SevenNet-l3i5 (machine-learned potential) run on NbTa₃Si₃ (Cmcm) finished: cell volume = 447.5 Å³, number of atoms in the cell = 28, volume per atom = 15.98 Å³
DFT (LDA) run on ordered Cd₀.₅Hg₀.₅Te (R3m) finished: cell volume (hexagonal axes, 12 atoms) = 402.0 Å³
DFT-r2SCAN run on NbRuN₂ (P3̄m1) finished: cell volume (8 atoms) = 84.41 Å³, volume per atom = 10.55 Å³
DFT-r2SCAN run on Ti3Mo3B4 (Amm2) finished: cell volume = 225.8 Å³, number of atoms in the cell = 20, volume per atom = 11.29 Å³
r²SCAN+rVV10 run on Ba₃AsP₂ (P6̄2m) finished: cell volume (12 atoms) = 408.6 Å³
DFT-HSE06 run on Nb₄La₆Sr₅O₂₄ (C2/c) finished: cell volume (Z = 4) = 2237 Å³
RPBE run on Sn₂PtFeLa (I4̄m2) finished: cell volume (Z = 2) = 237.8 Å³
PBE0 run on CdEuGeSe₄ (Ama2) finished: cell volume = 786.2 Å³, number of formula units Z = 4
DFT-PBE run on Ca₂Li₂Te₃ (R3̄m) finished: cell volume (hexagonal axes, Z = 3) = 598.7 Å³, volume per atom = 28.51 Å³
BLYP run on cubic double perovskite BYNO finished: cell volume (40 atoms) = 639.3 Å³
WC run on Ag₂SrS₂ (I4/mmm) finished: cell volume = 205.4 Å³, number of atoms in the cell = 10
revPBE run on orthorhombic perovskite barium titanium oxide finished: cell volume (10 atoms) = 138.7 Å³
SevenNet-0 (machine-learned potential) run on Zn₄Mg₃LiCa₂Ba₂ (Pm) finished: cell volume (12 atoms) = 322.2 Å³, volume per atom = 26.85 Å³
DFT-r2SCAN run on Mg3Bi (Pm-3m) finished: cell volume (4 atoms) = 95.60 Å³
Stillinger-Weber (force field) run on HgZn7Se8 (P3m1) finished: cell volume = 374.3 Å³, number of formula units Z = 1
DFT-r2SCAN run on Po₂S₃ (Pnma) finished: cell volume = 556.4 Å³, number of atoms in the cell = 20
DFT-PBEsol run on In₃ZnBa (I4mm) finished: cell volume (Z = 2) = 264.6 Å³
DFT-r2SCAN run on Co₂PS₃ (P2₁) finished: cell volume (Z = 2) = 163.0 Å³
DFT-PBE run on HfFeSb (F-43m) finished: cell volume = 230.5 Å³, number of formula units Z = 4
PET-OMat-S (machine-learned potential) run on MnCo6Ni5 (P3m1) finished: cell volume = 129.4 Å³, number of formula units Z = 1
DFT-PBE run on Al₃LiNi₁₂ (P4/mmm) finished: cell volume (16 atoms) = 179.9 Å³
r²SCAN+rVV10 run on zinc telluride (ZnTe) (Cmcm) finished: cell volume (Z = 4) = 194.3 Å³
DFT-PBE run on Ag4In2SnSb (Pmm2) finished: cell volume (Z = 1) = 181.6 Å³
DFT-HSE06 run on InV₂N (R3̄m) finished: cell volume (hexagonal axes, Z = 3) = 155.5 Å³, volume per atom = 12.96 Å³
DFT (LDA) run on YAgCuIn (F-43m) finished: cell volume = 292.3 Å³, number of formula units Z = 4
rigid-ion Morse (force field) run on delafossite copper(I) aluminate (R3̄m) finished: cell volume (hexagonal axes) = 118.1 Å³, number of formula units Z = 3
DFT-HSE06 run on ZnInAsSe (R3m) finished: cell volume (hexagonal axes) = 312.8 Å³, number of atoms in the cell = 12
GFN1-xTB (tight binding) run on wurtzite indium(III) arsenide (P6₃mc) finished: cell volume (Z = 2) = 112.5 Å³
DFT-r2SCAN run on CsNa2Cl3 (P-3m1) finished: cell volume (Z = 1) = 165.9 Å³, volume per atom = 27.64 Å³
PBE+D3(BJ) run on WTaS4 (P-6m2) finished: cell volume (6 atoms) = 108.6 Å³
TPSS run on Sc₂As (P4/nmm) finished: cell volume (6 atoms) = 118.6 Å³, volume per atom = 19.77 Å³
DFT-PBEsol run on NiSiP₂ (C2) finished: cell volume = 131.8 Å³, number of formula units Z = 2